Simulation summary

Formula, Space group, Functional, Result
rock-salt AlP, Fm-3m, DFT-PBE, unit-cell volume (8 atoms) 130.3 Å³
Mo1 S6 Ta2, P3m1, rev-vdW-DF2, unit-cell volume (9 atoms) 169.1 Å³
C2 Ge1 Ti3, P63/mmc, BEEF-vdW, unit-cell volume 148.7 Å³; number of formula units Z 2; volume per atom 12.39 Å³
AuCu3-type ScIn3, -, DFT-PBEsol, unit-cell volume 88.15 Å³; number of atoms in the cell 4
tetragonal GeP, I4mm, PET-MAD-S 1.6 (machine-learned potential), unit-cell volume 71.64 Å³; number of atoms in the cell 4
Hf2WTiSi4, Pmm2, DFT (r2SCAN), unit-cell volume 130.5 Å³; number of formula units Z 1; volume per atom 16.31 Å³
Co1 Ni2 Pd1, I-4m2, PET-OMat-S (machine-learned potential), unit-cell volume 96.09 Å³; number of atoms in the cell 8
Ga7RhO12, P-1, hybrid DFT (HSE06), unit-cell volume 425.6 Å³; number of formula units Z 2; volume per atom 10.64 Å³